Simulation summary

Within DFT-r2SCAN, the Rh-Pt-In compound Rh₂PtIn [P4/mmm, #123] (remark: metallic, and in good metals electrons carry most of the heat) is found to have an electronic thermal conductivity by Wiedemann Franz at 300 K of 70 W/(m K), a bulk over shear modulus of 2.69, a longitudinal sound speed of 4.83 km/s, a transverse sound speed of 2.41 km/s, a mean sound speed of 2.70 km/s, a Debye temperature of 323 K and a minimum lattice thermal conductivity of 0.87 W/(m K).